crystal	space group	theory	volume of the unit cell (hexagonal axes, 12 atoms) [Å³]
Sc2GeTe	R3m	PET-OMAD-S (machine-learned potential)	272.8